{"compound": "fct CoPt", "method": "the RPA on formation and cohesion (on r²SCAN's orbitals)", "RPA atomization energy per atom [eV/atom]": 5.02}
{"compound": "lanthanum zinc arsenide (LaZn3As3)", "space_group": "#62", "method": "r2SCAN", "ion-clamped dielectric constant": 15.3, "ε0 − ε∞": 15.4, "refractive index": 3.92, "optical anisotropy Δn": 0.178, "reflectivity below the band gap": 0.352, "electronic dipole polarizability [Å³ per formula unit]": 29.5}
{"compound": "Y-Pd-Cu-Al compound Y2PdCu3Al4", "space_group": "#115", "method": "r2SCAN", "shear modulus [GPa]": 42.7, "tensile modulus [GPa]": 113, "lateral contraction ratio ν": 0.32, "density [g/cm3]": 5.57, "modulus of hydrostatic compression [GPa]": 104, "universal anisotropy index A^U": 0.42}
{"compound": "I4/mcm Co2B(110) on P63mc CdS(10-10)", "method": "r²SCAN+rVV10", "remark": "this method failed a lab check: work of separation", "ideal work of separation [J m⁻²]": 2.18}
{"compound": "BeZn3Te4", "space_group": "I-42m", "system": "+2% biaxial strain in the (001) plane", "method": "OFR2", "mean atomic volume [Å³/atom]": 27}
{"compound": "La-Pd-Au compound La5Pd2Au5", "space_group": "#12", "method": "r2SCAN", "shear modulus [GPa]": 18.2, "tensile modulus [GPa]": 50.5, "lateral contraction ratio ν": 0.39, "density [g/cm3]": 10.2, "modulus of hydrostatic compression [GPa]": 76.0, "universal anisotropy index A^U": 0.58}
{"compound": "Ti-Re-Ni compound Ti3ReNi2", "space_group": "#123", "system": "-1.5% uniaxial strain along [100]", "method": "HSE06", "computed band gap Eg [eV]": 0.0}
{"compound": "Sc-Zr-In compound Sc2ZrIn", "space_group": "#123", "method": "LDA", "lowest Γ-point phonon frequency excluding acoustic modes (imaginary reported as negative) [cm⁻¹]": 108.0}
{"compound": "LaAgMoWO8", "space_group": "I-4", "method": "r2SCAN", "frequency of the highest optical mode at Γ in the computed cell [cm⁻¹]": 928.2, "LaAgMo2O8–LaAgW2O8 mixing energy (I-4 endmembers as reference) [meV/atom]": -1.465}
{"compound": "MoO3-II", "space_group": "#11", "system": "S(O), site 2e at 0.6 0.25 0.18", "method": "r²SCAN+rVV10 with HSE06 band edges", "transition level (+4/+3) above Ev [eV]": 1.47, "transition level (+4/+3) below Ec [eV]": 1.81, "acceptor ionization energy (0/-1) [eV]": 2.75, "acceptor level (0/-1) below Ec [eV]": 0.54}
{"compound": "AuSb3Se3", "space_group": "P21/m", "method": "r²SCAN+rVV10", "Se 4p orbital occupancy per atom": 4.4, "centroid of the occupied Se 4p PDOS (EF = 0) [eV]": -2.90}
{"compound": "titanium nickel bismuth antimonide (Ti3Ni4Bi2Sb2)", "space_group": "#121", "system": "at 600 K", "method": "r2SCAN", "third-order force as a percentage of the second-order force for classical thermal displacements": 21, "percentage of the inverse lifetime of heat-carrying phonons due to four-phonon collisions": 5, "Wigner coherence term as a percentage of total κL": 4}
{"compound": "Sr4LaO(BO3)3", "space_group": "Cm", "method": "r2SCAN", "Kurtz–Perry effective second-harmonic generation coefficient dKP [pm/V]": 1.39, "maximum second-order NLO coefficient d for co-polarized fundamental and SH waves [pm/V]": 2.17, "Miller δ [pm/V]": 0.175}
{"compound": "Y2NiB4O10", "space_group": "P21/c", "system": "at 300 K", "method": "r²SCAN+U", "third-order force as a percentage of the second-order force for classical thermal displacements": 11, "percentage of the inverse lifetime of heat-carrying phonons due to four-phonon collisions": 2, "Wigner coherence term as a percentage of total κL": 4}
{"compound": "Sr2TeI2", "space_group": "#164", "method": "vdW-DF2", "lowest Γ-point phonon frequency excluding acoustic modes (imaginary reported as negative) [cm⁻¹]": 41.32}
{"compound": "silver tin phosphide (Ag3Sn5P6)", "space_group": "#217", "method": "r2SCAN", "mean atomic volume [Å³/atom]": 23}